| Formula | Symmetry | Case | Theory | Remark | Result |
|---|---|---|---|---|---|
| C14H14N4O6 | P-1 | - | r2SCAN+rVV10 | - | shear modulus 6.1 GPa; Young's modulus (Y) 16.1 GPa; lateral contraction ratio ν 0.31; D_calc 1.63 g/cm3; incompressibility K 13.3 GPa; universal anisotropy index A^U 5.1 |
| YInO3 | P63cm | point defect Cl(O), Wyckoff site 6c, atomic coordinates 0.36, 0, 0.44 | r2SCAN with HSE06 band edges | further charges may be stable | donor level (1+/0) above Ev 3.53 eV; donor level (1+/0) below Ec 0.03 eV |
| Pb3CdSe4 | C2/m | -2.25% isotropic strain within the (010) plane | hybrid DFT (HSE06) | - | theoretical minimum direct band gap 1.312 eV |
| ordered LaZn2Ga0.5Al1.5 | P-4m2 | - | DFT (r2SCAN) | - | bandwidth of hyperbolic dispersion 0.00 eV; average interband contribution to Im(ε) in the 800–2500 nm range 28 |
| Nb4V2Si5 | Ibam | (011) surface, ending in NbVSi over Nb | DFT (r2SCAN) | - | half the trace of the surface stress tensor (tensile positive) 2.4 N/m |
| M'-type YTaO4 | - | point defect Mg(Y), in the growth limit that most favours this defect | r2SCAN with HSE06 band edges | - | energy of formation for net charge +3 with the electron chemical potential at the VBM 0.38 eV; energy of formation for net charge +2 with the electron chemical potential at the VBM 0.84 eV; energy of formation for net charge 0 with the electron chemical potential at the VBM 2.38 eV; energy of formation for net charge -1 with the electron chemical potential at the VBM 3.33 eV |
| LaTa2Ge2 | I4/mmm | - | a learned potential, on slabs that it relaxed and DFT didn't | - | ⟨γ⟩_Wulff (MLIP-relaxed slabs, not DFT-relaxed) 2.02 J/m^2; percentage area of the dominant form in the equilibrium habit, from slabs optimised with a machine-learned interatomic potential and not DFT 32 %; Wulff shape flatness (MLIP-relaxed slabs, no DFT relaxation) 1.194; equilibrium crystal shape (ECS) elongation from MLFF-relaxed slabs without DFT relaxation 1; equilibrium morphology sphericity (slabs optimised by ML potential, not by DFT) 0.96 |
| Ta6V7 | R-3m | - | DFT (r2SCAN) | - | partial DOS of Ta 5d states at EF per eV and Ta atom 0.77; partial DOS of V 3d states at EF per eV and V atom 0.94 |
| Li2PaWO6 | P-1 | - | DFT (r2SCAN) | - | average phonon frequency 331 cm⁻¹; Debye temperature from the first moment of the phonon density of states 634 K; largest phonon band gap 20 cm⁻¹; ZPE 61.5 meV per atom; specific heat capacity at constant volume cV (T = 298 K) 0.377 J g⁻¹ K⁻¹ |
| P63/mmc InSe(0001) on Pmc21 ScAlN2(010) [wurtzite (10-10)] | - | - | r2SCAN+rVV10 with HSE06 band edges | - | hole barrier from InSe into ScAlN2 -0.49 eV; electron barrier from ScAlN2 into InSe -3.58 eV |
| CoNiB(113) surface | Fmmm | - | DFT (r2SCAN) | on (113), N next to Co and Ni, H to Co | energy barrier for NH3 dissociation from the molecularly adsorbed state (r²SCAN) 1.18 eV; DFT-r2SCAN reaction barrier for NH3 dissociation starting from the free molecule and clean surface 0.08 eV; r2SCAN transition-state energy for NH3 dissociation 0.076 eV |
| Mg14MnCrO16 | Pmmm | - | r2SCAN+U | - | energy above the convex hull 48 meV per atom; D_calc 3.83 g/cm3 |
| HfZr3Ti | Cmcm | - | DFT (r2SCAN) | metallic, and in good metals electrons carry most of the heat | bulk-to-shear modulus ratio 2.32; longitudinal elastic wave velocity (vl) 4.58 km/s; transverse sound velocity 2.39 km/s; average sound velocity 2.68 km/s; θD 285 K; minimal lattice thermal conductivity (k_min) 0.67 W/(m·K) |
| ordered HgSe0.75Te0.25 | P3m1 | - | Stillinger-Weber (force field) | - | lowest optical-branch frequency at the BZ center (negative for an imaginary mode) 28.85 cm⁻¹ |
| β-Ba3Ge4 | - | - | DFT (r2SCAN) | - | energy above the convex hull 0.0 meV per atom; E_coh 3.78 eV atom⁻¹; D_calc 5.15 g/cm3 |
| YRh4Ga2Al | R-3m | point defect V(Rh)⁰ (11-fold site), 32-atom simulation cell | r2SCAN+SOC | - | N(E) within ~0.4 eV of EF 0.305 states/eV per atom |